First-principles data

Pt3GaGe5 in Pmn21 | r2SCAN meta-GGA | volume of the unit cell (Z = 2) 318.2 Å³
Ga₅P₄As in R3m, No. 160 | AM05 | unit-cell volume (hexagonal axes, 30 atoms) 632.6 Å³ | volume per atom 21.09 Å³
Na3ScGe2Se6 in P-31c | r2SCAN+rVV10 | unit cell volume (Z = 2) 593.5 Å³
InAg3O2 in R-3m | PBE+D3(BJ) | conventional cell volume (hexagonal axes) 342.5 Å³ | number of atoms in the cell 18 | volume per atom 19.03 Å³